Computed values

CsDyBi2Se5 in Pnma, temperature: 300 by Boltzmann equation in r2SCAN+rVV10 => mean relative phonon linewidth at 300 K (dispersion-corrected r2SCAN) 2.9 %, relative coherence contribution to the lattice thermal conductivity at 300 K (dispersion-corrected r2SCAN) 19 %